Calculated properties

When Cu1 Ge2 Pd1 Y1 (space group I-4m2) is calculated with DFT (r2SCAN), the Ge 4s electron count per atom (filled states) is 1.4, the DOS-weighted average of E − E_F over occupied Ge 4s states is -9.31 eV, the Ge 4p electron count per atom (filled states) is 3.1 and the DOS-weighted average of E − E_F over occupied Ge 4p states is -3.49 eV.
When B3 Be4 Cs1 O9 (space group Pnma) is calculated with hybrid DFT (HSE06), the calculated min. direct gap is 7.25 eV and the calculated band-gap energy (incl. SOC) is 7.23 eV.
We ran DFT (r2SCAN) on NiAu6Zn2 (space group C2/m) and found that its unscreened plasma energy of the conduction electrons is 6.40 eV, its lowest unscreened intraband plasma energy over electric-field directions is 4.86 eV, its plasmonic figure of merit −ε′/ε″ at 633 nm is 1.2, its fraction of incident sunlight absorbed by an opaque specimen is 26 %, its daylight transmittance of a 10 nm film is 33 % and its width of the energy range where the principal components of Re ε differ in sign is 0.00 eV.
When Ir2 Rh1 Sn4 (space group C2/m) is calculated with DFT (r2SCAN), the ω_p is 4.13 eV, the v_F,rms is 5.98 ×10⁵ m/s, the interconnect figure of merit ρλ is 18.1 ×10⁻¹⁶ Ω m², the plasma frequency along the direction where it is lowest is 2.78 eV, the ω_p,max is 5.57 eV and the figure of merit ρλ along the optimal transport axis is 10.5 ×10⁻¹⁶ Ω m².
We ran r2SCAN+rVV10 on Ba1 C1 Cr1 (space group P4/nmm) and found that its mean Bader charge on barium atoms is 0.75 e, its mean Bader charge on chromium atoms is 1.05 e and its mean Bader charge on carbon atoms is -1.70 e.
When Bi1 Cl6 K1 Tl2 (space group R3) is calculated with r2SCAN shifted to the HSE06 gap + SOC, the E_onset (direct absorption, α = 1/μm) is 3.72 eV, the calculated absorption threshold measured from the band-gap energy is 0.01 eV, the E_onset (direct absorption, α = 10/μm) is 3.82 eV, the 589 nm absorption coefficient due to k-conserving transitions is 0.00 per μm and the ideal PCE at 0.5 μm absorber thickness (direct transitions only) is 0.5 %.
When C20H14ClN (space group P-1) is calculated with r2SCAN+rVV10, the elastic constant C45 is 1.4 GPa, the elastic constant C46 is -0.1 GPa and the elastic constant C56 is 1.0 GPa.
When Ba2 Mn1 Se6 Ti1 (space group P-3m1) is calculated with r2SCAN+rVV10, the minimum manganese–selenium bond distance d_min is 2.49 Å, the minimum titanium–selenium bond distance d_min is 2.55 Å and the minimum barium–selenium bond distance d_min is 3.49 Å.
We ran DFT (r2SCAN) on Al1 Cs1 Ge1 O4 (space group Imm2) and found that its electron effective mass along [001] is 0.41 m0, its effective electron mass in the a direction is 0.42 m0 and its electron mass parallel to the b-axis is 0.46 m0.
When MnF6 (space group P-1) is calculated with r2SCAN+U+rVV10, the formation energy per atom is -1.60 eV/atom.
We ran DFT (r2SCAN) on SrMg2Zn2In2 (space group R-3m) and found that its reflectance at 450 nm is 62 %, its reflectance at 550 nm is 62 %, its reflectance at 633 nm is 59 % and its reflectance at 650 nm is 58 %.
When a (100) slab of Ru2 Si1 (space group C2/m) (Ru termination above Si) is calculated with DFT (r2SCAN), the vertical relaxation of surface ruthenium (negative towards the centre of the slab) is -0.20 Å.
When Nb3WSe8 (space group Cm) is calculated with r2SCAN+rVV10, the sliding barrier ΔE_slide is 1.74 meV/Å^2 and the energy barrier for interlayer sliding at the more resistant gap if two exist is 1.74 meV/Å^2.
When diffusion of interstitial As in Ga2 O3 (β-phase, q = +3) is calculated with RPA+ on r2SCAN's orbitals (remark: this method missed its lab check), the migration barrier along [0 1 0] is 0.76 eV.
When Ag3 Hf1 K1 Se4 (space group P-43m) is calculated with r2SCAN+D3(BJ)-ATM, the average electron effective mass is 0.29 m0.
When arsenolite (As4O6) (space group Fd-3m) is calculated with r2SCAN+rVV10 shifted to the HSE06 gap, the refractive index n (λ → ∞) is 1.88, the high-frequency dielectric constant is 3.54, the RI at 589 nm is 1.92, the reciprocal dispersive power is 32, the E_onset (direct absorption, α = 1/μm) is 5.47 eV and the calculated absorption threshold measured from the band-gap energy is 0.07 eV. When it is measured, the refractive index is 1.7537 (cubic, single crystal, at 589 nm, 298 K).